Calculated properties

* rhombohedral PtIr$_{2}$RhLa$_{6}$ (space group R3): r2SCAN elastic constant C$_{15}$ -1.5 GPa